1. Ca3BeON2 (space group P4/mmm, tetragonal): r2SCAN basal-plane hole effective mass 0.70 m₀, hole effective mass along c 5.4 m₀
2. Ca2PtGaN (space group P4/mmm, tetragonal): vdW-DF-cx lowest zone-centre optic mode frequency (negative when imaginary) 17.75 cm^-1
3. Al5P3Sb2 (space group Imm2, orthorhombic), (100) slab, thickness t = 8.1 Å: PBEsol calculated minimum direct energy gap 1.077 eV
4. RaAg6F12 (space group R-3m, rhombohedral): r2SCAN calculated band-gap energy 0.2 eV